Formula  Functional  Remark  Ideal work of separation [J/m2]
Pm-3m Ti$_3$InN(100)/F-43m GaSb(110) junction  r2SCAN+rVV10  this method failed a lab check: work of separation  1.92